* BaBrEuP in R3m, rhombohedral: r²SCAN+rVV10 resistivity × MFP, worst axis 310 ×10⁻¹⁶ Ω m², transport spin polarization P_t 85 %
* scheelite NaO₄Re: hybrid DFT (HSE06) calculated band gap 5.4 eV
* As₂CaMn₂ in P3̄m1, trigonal, +2% biaxial strain in the (0001) plane: SevenNet-l3i5 (machine-learned potential) (remark: not the ground state) minimum optical phonon frequency ω_min at the Γ point (imaginary modes negative) 89.60 cm⁻¹
* MoO₄Sr₂ in Pbca, orthorhombic: r²SCAN+U and HSE06 (remark: has imaginary modes) ε(0) 20